r2SCAN with HSE06 band edges run on Ag3 Bi1 O3 (No. 80), substitutional N impurity at the O site (NO), Wyckoff site 8b, x = 0.04, y = 0.91, z = 0.66, at equilibrium with the host's decomposition phases finished: formation energy for EF in the middle of the band gap = 3.98 eV
r2SCAN with HSE06 band edges run on ordered Hf0.5Zr0.5O2 (No. 65), substitutional As impurity at the Zr site (AsZr), optimal growth conditions for forming the defect finished: formation energy for EF in the middle of the band gap = 1.25 eV
r2SCAN with HSE06 band edges run on cubic SrTiO3 (Pm-3m), Zr on Sr's site, in the growth that favours it most (remark: further charges may be stable; The perfect crystal gains by a distortion that a defect or a carrier set off in another calculation, so it is probably unstable at 0 K, and these numbers are for the undistorted form) finished: formation energy for EF in the middle of the band gap = -2.02 eV
r2SCAN+rVV10 with HSE06 band edges run on strontium indium sulfide (SrIn2S4) (No. 70), substitutional Sn impurity at the In site (SnIn), 32h position, fractional coordinates 0.12, 0.25, 0.49, optimal growth conditions for forming this defect finished: formation energy for EF in the middle of the band gap = 0.11 eV
r2SCAN with HSE06 band edges run on Bi2 O9 W2 (No. 60), vacancy on the Bi sublattice (VBi), optimal growth conditions for forming the defect (remark: further charges may be stable) finished: formation energy for EF in the middle of the band gap = 2.78 eV
r2SCAN+rVV10 with HSE06 band edges run on Ag1 Cu1 Ga1 In1 Te4 (No. 82), substitutional F impurity at the Te site (FTe), optimal growth conditions for forming the defect finished: formation energy for EF in the middle of the band gap = 1.85 eV
r2SCAN with HSE06 band edges run on InAl3P4 (P-43m), Mg on In's site, in the growth that favours it most finished: formation energy for EF in the middle of the band gap = 0.55 eV
r2SCAN with HSE06 band edges run on ferroelectric LiNbO3 (R3c), Zr on Li's site, in the growth that favours it most (remark: further charges may be stable) finished: formation energy for EF in the middle of the band gap = -3.21 eV